Calculated properties

compound; space group; case; method; result
Al₀.₅V₀.₅B₂; P6/mmm, no. 191; random solid solution; r²SCAN; "average V–B nearest-neighbor distance 2.33 Å; average Al–B nearest-neighbor distance 2.33 Å"
ScGe0.733Si0.267; Cmcm; random alloy; r²SCAN; "average Sc–Ge nearest-neighbor distance 2.85 Å; average Sc–Si nearest-neighbor distance 2.84 Å; average Ge–Ge nearest-neighbor distance 2.60 Å; average Ge–Si nearest-neighbor distance 2.53 Å; average Si–Si nearest-neighbor distance 2.46 Å"
Cr₀.₅V₀.₅; Im3̄m, no. 229; random solid solution; r²SCAN; "average V–V nearest-neighbor distance 2.57 Å; average V–Cr nearest-neighbor distance 2.55 Å; average Cr–Cr nearest-neighbor distance 2.54 Å"
Sc₂Ge₀.₂Si₁.₈O₇; C2/m, no. 12; random solid solution; r²SCAN; "average Ge–O nearest-neighbor distance 1.73 Å; average Si–O nearest-neighbor distance 1.63 Å"
GaP0.25As0.75; P63mc; random alloy; r²SCAN; "average Ga–P nearest-neighbor distance 2.38 Å; average Ga–As nearest-neighbor distance 2.45 Å"
Sn₀.₀₃₃C₀.₉₆₇; Fd3̄m, no. 227; random solid solution; r²SCAN; "average C–C nearest-neighbor distance 1.57 Å; average C–Sn nearest-neighbor distance 1.93 Å"
Y₀.₂₅La₀.₇₅AgSb₂; P4/nmm, no. 129; random solid solution; r²SCAN+rVV10; "average La–Ag nearest-neighbor distance 3.59 Å; average La–Sb nearest-neighbor distance 3.33 Å; average Y–Ag nearest-neighbor distance 3.58 Å; average Y–Sb nearest-neighbor distance 3.27 Å"
V₀.₁₂₅Ga₀.₈₇₅N; P6₃mc, no. 186; random solid solution; r²SCAN; "average Ga–N nearest-neighbor distance 1.95 Å; average V–N nearest-neighbor distance 1.98 Å"
Y₀.₂₆₇Zr₀.₇₃₃N; Fm3̄m, no. 225; random solid solution; r²SCAN; "average Zr–N nearest-neighbor distance 2.31 Å; average Y–N nearest-neighbor distance 2.37 Å"
Ag₀.₀₆₂Cd₀.₉₃₈S; P6₃mc, no. 186; random solid solution; r²SCAN+rVV10; "average Cd–S nearest-neighbor distance 2.53 Å; average Ag–S nearest-neighbor distance 2.50 Å"
Gd₀.₇₅Lu₀.₂₅TaO₄; P2/c, no. 13; random solid solution; r²SCAN; "average Lu–O nearest-neighbor distance 2.35 Å; average Gd–O nearest-neighbor distance 2.40 Å"
SrIr₁.₅Rh₀.₅; Fd3̄m, no. 227; random solid solution; r²SCAN; "average Rh–Rh nearest-neighbor distance 2.74 Å; average Rh–Ir nearest-neighbor distance 2.75 Å; average Ir–Ir nearest-neighbor distance 2.71 Å"